Simulation summary

sulfur in R3̄, #148 was studied in r2SCAN+D4, where its cell volume V (hexagonal axes, 18 atoms) equals 424.3 Å³.